Formula & System & Functional & Remark & Barrier for electrons from GaAs by G0W0 at the most stable face [eV] \\
\hline
pyroxene-type GaBiO$_3$ & (010)-oriented surface & band alignment in G0W0 (on r2SCAN's bands) & about 1.7 eV less on a face of like energy & 1.79 \\